## A15 V3Co, uniaxial strain ε = +1% along [110]
HSE06 hybrid DFT results
energy relative to the unstrained cell: 1.092 meV/atom
uniaxial stress, positive in tension: 2.947 GPa

## Ba2ScBiO6 (barium scandium bismuth oxide) in R-3, biaxially strained by +2% in the (0001) plane
SevenNet-0 (machine-learned potential) results
energy relative to the unstrained cell: 8.261 meV/atom
mean in-plane stress, positive in tension: 4.245 GPa

## NaCaLuH6 (sodium calcium lutetium hydride) in P-6, biaxially strained by -1.5% in the (0001) plane
r2SCAN meta-GGA results
energy relative to the unstrained cell: 1.830 meV/atom
mean in-plane stress, positive in tension: -1.860 GPa

## B8 BaO, uniaxial strain ε = +1.2% along [1-100]
r2SCAN meta-GGA results
energy relative to the unstrained cell: 0.691 meV/atom
uniaxial stress, positive in tension: 0.903 GPa

## Bi2O2S in Pnnm, -0.5% uniaxial strain along [001]
DFT (PBEsol) results
energy relative to the unstrained cell: 0.167 meV/atom
uniaxial stress, positive in tension: -0.638 GPa

## CdTe (cadmium telluride), +2.25% shear, axes [110] and [001]
DFT-LDA results
energy relative to the unstrained cell: 1.145 meV/atom
shear stress: 0.500 GPa

## RbYS2 (rubidium yttrium sulfide) in P63/mmc, biaxially strained by +0.75% in the (10-10) plane
DFT (PBEsol) results
energy relative to the unstrained cell: 0.852 meV/atom
mean in-plane stress, positive in tension: 0.683 GPa

## MgSiO3 post-perovskite in Cmcm, +1.12% shear, axes [010] and [100]
TM results
energy relative to the unstrained cell: 0.301 meV/atom
shear stress: 1.049 GPa

## AlBAs2 in P-4m2, +1.6% uniaxial strain along [001], other dimensions held
DFT-LDA results
energy relative to the unstrained cell: 2.553 meV/atom
uniaxial stress, positive in tension: 3.115 GPa

## ordered Mg0.25Cd0.25Zn0.5O in R3m, uniaxial strain ε = +1% along [0001]
DFT (PBEsol) results
energy relative to the unstrained cell: 0.541 meV/atom
uniaxial stress, positive in tension: 1.657 GPa

## MgRh5 in R32, +2.4% biaxial strain in the (0001) plane
PET-OMat-S (machine-learned potential) results
energy relative to the unstrained cell: 16.89 meV/atom
mean in-plane stress, positive in tension: 7.300 GPa

## 33R-SiC in R3m, +3% biaxial strain in (0001), no Poisson relaxation
r2SCAN meta-GGA results
energy relative to the unstrained cell: 34.21 meV/atom
mean in-plane stress, positive in tension: 16.54 GPa